Crystal & Space group & System & Method & Remark & Result \\
\hline
tetragonal Li5O4Tl & P42/nmc & N incorporated on the O sublattice, site 8g at 0.25 0.64 0.02 & r²SCAN with HSE06 band edges & - & spectral width of the emission at T = 300 K (e⁻ capture, initial q = 0) 0.48 eV \\
wurtzite cadmium(II) selenide & - & Ni incorporated on the Cd sublattice & r²SCAN+rVV10 with HSE06 band edges & - & spectral width of the emission at T = 300 K (e⁻ capture, initial q = +1) 0.26 eV \\
Ba2Ga6O11 & Pnnm & Cl on O's site, site 4g at 0.06 0.3 0 & r²SCAN with HSE06 band edges & further charges may be stable & PL band width W(300 K) for hole capture by the -1 state 0.66 eV \\
orthorhombic B12MgSi2 & Pnma & Ga incorporated on the Si sublattice, site 4c at 0.08 0.25 0.87 & r²SCAN with HSE06 band edges & - & spectral width of the emission at T = 300 K (e⁻ capture, initial q = 0) 0.38 eV \\
tetragonal As2Mg & I4122 & O incorporated on the As sublattice & r²SCAN with HSE06 band edges & - & spectral width of the emission at T = 300 K (e⁻ capture, initial q = 0) 0.29 eV \\
cubic trimagnesium diphosphide & Ia-3 & vacancy on the Mg sublattice & r²SCAN with HSE06 band edges & further charges may be stable & spectral width of the emission at T = 300 K (e⁻ capture, initial q = -1) 0.34 eV \\
tetragonal P2S8Zn3 & P-4n2 & As incorporated on the S sublattice, site 8i at 0.02 0.75 0.86 & r²SCAN with HSE06 band edges & - & spectral width of the emission at T = 300 K (e⁻ capture, initial q = 0) 0.43 eV \\
Y4Ga2O9 & P21/c & Ga on Y's site, site 4e at 0.27 0.1 0.8 & r²SCAN with HSE06 band edges & further charges may be stable & spectral width of the emission at T = 300 K (e⁻ capture, initial q = +1) 0.71 eV \\
cubic F6GaK2Li & Fm-3m & antisite Li on the Ga sublattice & r²SCAN with HSE06 band edges & further charges may be stable & spectral width of the emission at T = 300 K (e⁻ capture, initial q = -1) 1.02 eV \\
orthorhombic trizirconium tetranitride & - & vanadium incorporated on the Zr sublattice, site 4c at 0.07 0.25 0.12 & r²SCAN with HSE06 band edges & - & PL band width W(300 K) for hole capture by the 0 state 0.50 eV \\
orthorhombic BCuSe2 & Pna21 & Pm incorporated on the Cu sublattice & r²SCAN with HSE06 band edges & - & spectral width of the emission at T = 300 K (e⁻ capture, initial q = +2) 0.35 eV \\
monoclinic MgO6Sr2Te & C2/m & antisite Sr on the Mg sublattice & r²SCAN with HSE06 band edges & - & spectral width of the emission at T = 300 K (e⁻ capture, initial q = +1) 0.78 eV \\
monoclinic Ge3O8Sr2 & C2/m & Al incorporated on the Ge sublattice, site 4h at 0 0.26 0.5 & r²SCAN with HSE06 band edges & - & spectral width of the emission at T = 300 K (e⁻ capture, initial q = 0) 0.74 eV \\
monoclinic hafnium dioxide & P21/c & La incorporated on the Hf sublattice & r²SCAN with HSE06 band edges & - & spectral width of the emission at T = 300 K (e⁻ capture, initial q = 0) 0.69 eV \\
orthorhombic O14P5Sb & Pnma & N incorporated on the O sublattice, site 8d at 0.12 0.5 0.68 & r²SCAN with HSE06 band edges & further charges may be stable & spectral width of the emission at T = 300 K (e⁻ capture, initial q = 0) 0.89 eV \\
rhombohedral Hf3S8Zr & R-3m & Nb incorporated on the Hf sublattice & r²SCAN+rVV10 with HSE06 band edges & - & PL band width W(300 K) for hole capture by the 0 state 0.32 eV \\